DFT results

1. CdZnSi2P4 in I-4: r2SCAN meta-GGA cV(298 K) 0.470 J/g·K
2. Ca4PdO6 in R-3c: r2SCAN meta-GGA cV(298 K) 0.611 J/g·K